First-principles data

According to r2SCAN meta-GGA, Ru3Ag (space group P4/mmm) has a unit cell volume of 57.81 Å³ and a number of atoms in the cell of 4.
According to DFT (PBEsol), KBrF6 (potassium hexafluorobromate) (space group R-3m, no. 166) has a conventional cell volume (hexagonal axes) of 369.9 Å³ and a number of formula units Z of 3.